Calculated properties

crystal  symmetry  system  theory  result
Zn$_{0.371}$Cd$_{0.629}$Se  F$\bar{4}$3m  random mixed crystal  HSE06  calculated band gap in the presence of spin-orbit coupling 1.67 eV; calculated bowing constant of the band gap 0.39 eV
CuAl0.633Sc0.367O2  P63/mmc  random alloy  HSE06  calculated band gap in the presence of spin-orbit coupling 3.54 eV; calculated direct band gap 3.88 eV; calculated bowing constant of the band gap 0.67 eV
orthorhombic Zn$_{5}$Au$_{2}$Ca  Immm  -  r²SCAN  calculated band gap in the presence of spin-orbit coupling 0.00 eV
orthorhombic AgGdRbTe$_{3}$  Cmcm  -  r²SCAN+rVV10  calculated band gap in the presence of spin-orbit coupling 0.00 eV
tetragonal TiHfC$_{2}$  P4/mmm  -  r²SCAN  calculated band gap in the presence of spin-orbit coupling 0.00 eV
Ta6CoRu5  C2/m  -  r²SCAN  calculated band gap in the presence of spin-orbit coupling 0.00 eV
tetragonal In$_{3}$Pt$_{12}$Ge  P4/mmm  -  r²SCAN  calculated band gap in the presence of spin-orbit coupling 0.00 eV
monoclinic CoNiTe$_{4}$  P2/m  -  r²SCAN+rVV10  calculated band gap in the presence of spin-orbit coupling 0.00 eV
trigonal AuMgP  P3m1  -  HSE06  calculated band gap in the presence of spin-orbit coupling 0.00 eV
triclinic W$_{8}$RuMg$_{23}$O$_{48}$  P1  -  r²SCANh  calculated band gap in the presence of spin-orbit coupling 1.71 eV; D$_{calc}$ 5.94 g/cm^3; decomposition energy ΔE$_{d}$ (compound minus competing phases) 75 meV atom⁻¹
tetragonal Bi$_{2}$InY  P4/mmm  -  r²SCAN+rVV10  calculated band gap in the presence of spin-orbit coupling 0.00 eV
monoclinic In$_{3}$Ti$_{4}$Hf$_{2}$N$_{3}$  C2/c  -  r²SCAN  calculated band gap in the presence of spin-orbit coupling 0.00 eV